First-principles data

Within DFT (r2SCAN), a dilute Co dopant in monoclinic Ni3Sn4 (C2/m) (remark: it replaces Ni; with a chemical potential of -0.42 eV for the replaced atom) is found to have a dissolution energy from the elemental solute of 0.24 eV. A dilute V dopant in tetragonal Ir3Si (I4/mcm) was studied in DFT (r2SCAN) (remark: it replaces Si; with a chemical potential of -1.7 eV for the replaced atom), where its dissolution energy from the elemental solute equals -1.78 eV. A dilute Cu dopant in tetragonal BaNb4O6 (P4/mmm) was studied in DFT (r2SCAN) (remark: it replaces Nb; with a chemical potential of -0.21 eV for the replaced atom), where its dissolution energy from the elemental solute equals 2.63 eV. Dilute boron-site nitrogen in orthorhombic V2IrB2 (Pnnm) was studied in DFT (r2SCAN) (remark: with a chemical potential of -0.67 eV for the replaced atom), where its dissolution energy from the elemental solute equals 1.16 eV. Within DFT (r2SCAN), a dilute Zn dopant in rhombohedral Sc8C4N (R-3m) (remark: it replaces C; with a chemical potential of -1.01 eV for the replaced atom) is found to have a dissolution energy from the elemental solute of 0.47 eV. Within DFT (r2SCAN), a dilute Zr solute in L12 Ni3Pt (Pm-3m) (remark: it replaces Ni; with a chemical potential of -0.05 eV for the replaced atom) is found to have a dissolution energy from the elemental solute of -1.54 eV. Within DFT (r2SCAN), a dilute Al solute in ZrCu4Ag (F-43m) (remark: it replaces Cu; with a chemical potential of -0.18 eV for the replaced atom) is found to have a dissolution energy from the elemental solute of -0.89 eV. A dilute Zn dopant in Heusler Rh2CuSn (Fm-3m) was studied in DFT (r2SCAN) (remark: it replaces Cu; with a chemical potential of -0.35 eV for the replaced atom), where its dissolution energy from the elemental solute equals -1.23 eV. Within DFT (r2SCAN), a dilute Al solute in ZrSnTe (P4/nmm) (remark: it replaces Sn; with a chemical potential of -0.2 eV for the replaced atom) is found to have a dissolution energy from the elemental solute of -0.47 eV. Within DFT (r2SCAN), a dilute As dopant in orthorhombic scandium monogermanide (Cmcm) (remark: it replaces Ge; with a chemical potential of -0.61 eV for the replaced atom) is found to have a dissolution energy from the elemental solute of -1.13 eV. Within DFT (r2SCAN), a dilute Mg solute in Mn3Pd5 (Cmmm) (remark: it replaces Mn; with a chemical potential of -0.88 eV for the replaced atom) is found to have a dissolution energy from the elemental solute of -1.20 eV. Within DFT (r2SCAN), a dilute Rh dopant in hexagonal molybdenum mononitride (P63/mmc) (remark: it replaces Mo; with a chemical potential of 0.0 eV for the replaced atom) is found to have a dissolution energy from the elemental solute of 1.87 eV.